{"compound": "tetragonal Pd₇ZnP₂", "space_group": "I4/mmm", "method": "r2SCAN meta-GGA", "average volume per atom [Å3/atom]": 14.9}
{"compound": "rhombohedral NaRuF₆", "space_group": "R-3", "method": "r2SCAN meta-GGA", "electron density-of-states effective mass [m_e]": 30, "conduction band effective density of states N_c at room temperature [per cm³]": 4.1e+21, "energy separation to the next conduction band of the same spin [eV]": 0.00, "m_h [m_e]": 15, "effective hole mass for density of states calculations [m_e]": 12, "effective density of states in the valence band at room temperature [per cm³]": 1e+21}
{"compound": "tetragonal Cu₂CdGeSe₂S₂", "space_group": "P-42m", "system": "2:2 superlattice", "method": "HSE06 hybrid DFT", "volumetric mass density [g/cm3]": 5.114, "avg. NN distance r_NN [Å]": 2.351, "cell length a [Å]": 5.651, "c-axis length [Å]": 10.86, "average distance d_avg from Se to the 4 nearest atoms [Å]": 2.475, "average distance d_avg from S to the 4 nearest atoms [Å]": 2.370}
{"compound": "cubic Sr₃CaH₆F₂", "space_group": "F-43m", "method": "r2SCAN meta-GGA", "formation energy per atom [eV per atom]": -1.53}
{"compound": "Sn2TeSe2", "space_group": "Immm", "method": "r2SCAN+rVV10", "Fermi-level DOS projected onto Sn 5s orbitals (per eV per Sn atom)": 0.22, "Fermi-level DOS projected onto Sn 5p orbitals (per eV per Sn atom)": 0.10, "Fermi-level DOS projected onto Te 5s orbitals (per eV per Te atom)": 0.018, "Fermi-level DOS projected onto Te 5p orbitals (per eV per Te atom)": 0.37, "Fermi-level DOS projected onto Se 4p orbitals (per eV per Se atom)": 0.32}
{"compound": "tetragonal Ag₂MgGeS₄", "space_group": "I-4", "system": "conduction electrons", "method": "HSE06 + SOC", "Seebeck coefficient S at T = 900 K and doping concentration 1e+18 cm⁻³ [μV K⁻¹]": -456, "Seebeck coefficient S at T = 900 K and doping concentration 1e+19 cm⁻³ [μV K⁻¹]": -263, "Seebeck coefficient S at T = 900 K and doping concentration 1e+20 cm⁻³ [μV K⁻¹]": -109}
{"compound": "orthorhombic Mn₂Pt₅Zn", "space_group": "Pbam", "system": "(100)-oriented surface, thickness t = 10.9 Å", "method": "r2SCAN meta-GGA", "avg. NN distance r_NN [Å]": 2.625, "slab thickness between the outermost nuclei [Å]": 10.29, "minimum interatomic distance [Å]": 2.538}
{"compound": "Cr4SbSe8", "space_group": "R-3m", "method": "r2SCAN + SOC", "MAE per unit volume [MJ/m³]": -2.27, "MAE [meV per magnetic atom]": -1.1, "spin contribution to the magnetization [T]": 0.43}
{"compound": "TlHgInCl6", "space_group": "P312", "method": "DD-RSH-CAM", "theoretical maximum gap around the Fermi energy [eV]": 4.914, "theoretical energy gap between occupied and unoccupied states [eV]": 4.914}
{"compound": "ZnFe(O2)F5", "space_group": "Imma", "method": "HSE06 hybrid DFT", "theoretical E_g^dir [eV]": 4.74}
{"compound": "trirutile CoSb₂O₆", "method": "revPBE+D3", "remark": "D3 may have made this false", "cell length a [Å]": 4.692, "c-axis length [Å]": 9.490, "experiment": "a = 4.65, c = 9.276 Å (trirutile)"}
{"compound": "tetragonal CdBeO₂", "space_group": "I-42d", "method": "r2SCAN meta-GGA", "V_zz(Cd) [×10²¹ V/m²]": 12.6, "asymmetry parameter of the electric field gradient at Cd": 0.00, "V_zz(Be) [×10²¹ V/m²]": 0.00, "V_zz(O) [×10²¹ V/m²]": -1.76, "asymmetry parameter of the electric field gradient at O": 0.98, "O quadrupolar coupling constant C_Q (absolute value) [MHz]": 1.09}
{"compound": "cubic Cs₂LiYI₆", "space_group": "Fm-3m", "system": "+2% [110] uniaxial strain, lateral dimensions fixed", "method": "HSE06 hybrid DFT", "theoretical minimum direct energy gap [eV]": 4.068, "strain energy [meV/atom]": 1.086, "σ (uniaxial, tension positive) [GPa]": 0.419}
{"compound": "cubic MgNi", "space_group": "Fd-3m", "method": "r2SCAN meta-GGA", "Fermi-level DOS projected onto Ni 3d orbitals (per eV per Ni atom)": 1.01}
{"compound": "orthorhombic Sc₂TeS₂", "space_group": "Immm", "system": "Teᵢ defect, at the allowed chemical potentials that minimize its formation energy", "method": "r2SCAN+rVV10 with HSE06 band edges", "formation energy with the Fermi level at midgap [eV]": 0.45}
{"compound": "Ra2NH", "space_group": "P-3m1", "method": "r2SCAN+rVV10", "theoretical E_g^dir [eV]": 1.83, "theoretical band-gap energy (incl. SOC) [eV]": 1.26}
{"compound": "cubic NbRuAs", "space_group": "F-43m", "method": "PET-MAD-S 1.6 (machine-learned potential)", "frequency of the lowest Γ-point optical mode (negative values denote imaginary frequencies) [1/cm]": 198.3, "Tr(κ_L)/3 at room temperature [W m⁻¹ K⁻¹]": 28.29, "isotopically pure lattice thermal conductivity κ_pure at room temperature, averaged over x, y and z [W m⁻¹ K⁻¹]": 29.32}
{"compound": "hexagonal Ti₆NiAs₂", "space_group": "P-62m", "method": "GGA-PBEsol", "bulk modulus B_0 [GPa]": 152}
{"compound": "rhombohedral CaPuI₆", "space_group": "R-3", "method": "r2SCAN+rVV10", "formation energy relative to the convex hull [meV/atom]": 58, "cohesive energy E_c [eV per atom]": 3.17, "volumetric mass density [g/cm3]": 5.21, "formation enthalpy with spin-orbit coupling [eV per atom]": -1.343}
{"compound": "β-Co₂As₂O₇", "system": "under 15 GPa", "method": "HISS", "remark": "doubtful: the cells may be in different spin or electronic states, so their differences needn't come from the stated change; without LO-TO splitting", "top zone-centre optical mode [1/cm]": 1141}
{"compound": "monoclinic CrNpOSe₂", "space_group": "C2/m", "method": "r2SCAN meta-GGA", "electronic DOS at the Fermi energy [per eV per atom]": 0.24}
{"compound": "Rh2ZnSi", "space_group": "Fm-3m", "method": "r2SCAN meta-GGA", "theoretical band gap E_g [eV]": 0.00}
{"compound": "monoclinic Cs₂Rh₂NpS₆", "space_group": "C2/m", "method": "r2SCAN+rVV10", "maximum integrated spin magnetization within an atomic sphere [μ_B]": 2.88}
{"compound": "A15 V3Ge", "space_group": "Pm-3n", "method": "r2SCAN + SOC", "orbital magnetic moment of vanadium with spins along the a axis [μ_B]": -0.003}